Computed values

Calculations on Mn5 O8 (No. 12) with r2SCAN+U yield an absolute ratio of negative- to positive-Grüneisen mode contributions to thermal expansion at room temperature, calculated with r²SCAN+U of 0.00 %, a fully quasiharmonic direction-averaged coefficient of linear thermal expansion at room temperature (r²SCAN+U) of 7.3 ppm/°C and a thermoelastic relaxation strength at room temperature (r2SCAN+U) of 7.04 parts per thousand.

Calculations on Ge1 O2 Ti2 (No. 59) with DFT (PBEsol) yield a calculated density of 5.82 g/cm^3 and an electronic DOS g(E_F) of 0.39 per eV per atom.

Calculations on La2 Se5 Th1 (No. 62) with r2SCAN+rVV10 yield a Bader volume averaged over La sites of 21.7 Å^3, a Bader volume averaged over Th sites of 21.1 Å^3 and a Bader volume averaged over Se sites of 30.5 Å^3.

Calculations on Sc2GaSi (P21/m) with r2SCAN meta-GGA yield a real part of the dielectric function at 633 nm of 7.1 and an ε_2 at 633 nm of 13.

With r2SCAN+U, we obtain for Ni2Al2O5 (P-3) a calculated density of 5.20 g/cm^3 and an energy relative to competing phases of 80 meV atom⁻¹.

With r2SCAN+rVV10, we obtain for Cr1 In2 Te4 (No. 164) (temperature: 300 K) a v_median of heat carriers along the axis of largest κ of 1.2 km/s and a median relaxation time τ of the heat carriers in the direction of maximum thermal conductivity of 20 ps.

With r2SCAN meta-GGA, we obtain for Al5 Co6 Mn1 (No. 65) a largest on-site spin moment (sphere-integrated) of 3.20 Bohr magnetons.

With r2SCAN shifted to the HSE06 gap, we obtain for Hf3 O12 Sr4 Zr1 (No. 2) a long-wavelength refractive index of 1.96, a clamped-ion dielectric permittivity ε(∞) of 3.84, a 589 nm refractive index of 1.99, an optical anisotropy Δn in the long-wavelength limit of 0.010, a birefringence Δn at 589 nm of 0.010 and a ν_d of 43.

Calculations on Ir2 Mg6 Rh1 (No. 164) with r2SCAN meta-GGA yield an asymmetry parameter η of the Rh EFG tensor of 0.00.

With r2SCAN meta-GGA, we obtain for Pd2Pt3Ge2 (C2/m) a Bader volume averaged over Pd sites of 16.1 Å^3, a Bader volume averaged over Pt sites of 17.8 Å^3 and a Bader volume averaged over Ge sites of 11.7 Å^3.

Calculations on S1 Se4 Sn2 Te1 Zr1 (No. 8) with rev-vdW-DF2 yield a V/N of 27 Å3/atom.

Calculations on Ca1 Mg6 Si2 (No. 123) with r2SCAN meta-GGA yield a Drude plasma energy ħΩ_p of 4.80 eV, a v_F,rms of 7.36 ×10⁵ m/s, an electrical resistivity times electron MFP of 16.7 ×10⁻¹⁶ Ω m², a minimum plasma energy ħω_p of 4.73 eV, a largest principal plasma frequency of 4.95 eV and a figure of merit ρλ along the optimal transport axis of 14.5 ×10⁻¹⁶ Ω m².

Calculations on Al1 Mo8 V2 (No. 12) with r2SCAN meta-GGA yield an unscreened free-electron (Drude) plasma energy of 3.27 eV, a smallest eigenvalue of the unscreened plasma frequency tensor of 3.05 eV, a first (lowest) plasmon energy of 23.74 eV, a −Re(ε)/Im(ε) at a wavelength of 633 nm of 0.10, a solar absorptance of an opaque sample of 34 % and a visible transmittance T_vis at a film thickness of 10 nm of 14 %.

With HISS, we obtain for Ba2SH2 (P-3m1) (at 8 GPa) a calculated smallest direct gap of 3.395 eV.

Calculations on Al1 Cs1 H2 (No. 63) with HSE06 hybrid DFT yield a calculated VBM–CBM gap of 1.4 eV.

Calculations on MoSeS (P-3m1) with HSE06 + SOC yield a S_undoped(900 K) with DOS scattering of 584 μV/K.

Calculations on a neutral N monovacancy (VN) (site 2 of 6) in Al5 Ga1 N6 (No. 38) (48-atom cell, μ_i = μ_i(pure element)) with DFT-LDA (remark: doubtful: it includes the strain energy of another functional's geometry) yield a defect formation energy of 6.1 eV.

Calculations on Ni2 Np1 S4 Tl2 (No. 12) with r2SCAN meta-GGA yield a closest Ni–S contact distance of 2.30 Å, a closest Np–S contact distance of 2.69 Å and a closest Tl–S contact distance of 3.17 Å.

Calculations on Al4 N3 Sb1 (No. 25) with r2SCAN meta-GGA yield a V/N of 13 Å3/atom.

With r2SCAN+rVV10, we obtain for LaScO3 (100) covered by Ga (010) (remark: this method failed a lab check: a work of adhesion's change between two substrates) an interfacial work of separation of 1.12 J/m2, a work of adhesion (capped at twice the metal surface energy) of 1.12 J/m2 and a wetting angle of 99 degrees.

Calculations on LiAg2AsO4 (I-4) with HSE06 hybrid DFT yield a calculated VBM–CBM gap of 2.3 eV.

Calculations on perovskite BaZrS3 (No. 62) with revPBE yield a ΔH_f of -1.8 eV/atom.

Calculations on Ca1 In1 Ir1 (No. 62) with DFT (PBEsol) yield a θ_D from elastic constants of 221.1 K.

Calculations on Sc5PdIn4 (P4/mmm) with HISS (remark: doubtful: the average over energy may be far from the value at the Fermi level itself, and can even change the other way) yield a N(E) within ~0.2 eV of E_F of 0.477 states/eV per atom.

Calculations on C2H10Cr2N2O7 (No. 15) with r2SCAN + SOC yield a VB spin splitting of 0.00 meV, a VB spin-splitting coefficient α of 0.00 eV Å, a conduction-band spin splitting Δ_c of 0.00 meV and a conduction band spin splitting parameter α_c of 0.00 eV Å.

Calculations on mobile holes (h⁺) in As1 Li1 Mg1 (No. 216) with HSE06 + SOC yield a maximum PF/τ at room temperature of 10 ×10¹⁰ W/(m K² s), a maximum PF/τ at 600 K of 37 ×10¹⁰ W/(m K² s) and a maximum PF/τ at 900 K of 73 ×10¹⁰ W/(m K² s).

With r2SCAN meta-GGA, we obtain for Au1 Hf1 Pd1 Pt1 (No. 119) a color coordinate L* of 76, an a* value of 5, a b* of -1 and a colour coordinate C* (CIELAB) of 5.

With r2SCAN meta-GGA, we obtain for Pd8 Rh1 V2 (No. 12) a total magnetic moment per atom of 0.2 Bohr magnetons per atom.

With r2SCAN meta-GGA, we obtain for La2Pd4Pt2Ge (I4/mmm) a closest Pt–Ge contact distance of 2.42 Å, a closest Pd–Ge contact distance of 2.46 Å and a closest La–Pt contact distance of 3.13 Å.

With r2SCAN+U, we obtain for Ca3 O32 P8 Sr1 V4 (No. 12) a ΔH_f of -2.8 eV/atom.

With HSE06 hybrid DFT, we obtain for MgCu2SiS2Se2 (C2) a V/N of 20 Å3/atom.

Calculations on Sb1 Sc1 Sr1 (No. 139) with r2SCAN+rVV10 yield a ΔH_f of -1.0 eV/atom.